r²SCAN run on tetragonal stannous oxide, Y replacing Sn next to Y replacing Sn finished: E(2+/0) - E_VBM = 0.16 eV
rVV10 run on trigonal Zr₂VS₂Se₄ (space group P3m1, trigonal) finished: cell volume per atom = 23 A^3/atom